At the hybrid DFT (HSE06) level, C2 N3 Nb6 O1 (Cm) shows a cell volume (Z = 2) of 275.8 Å³.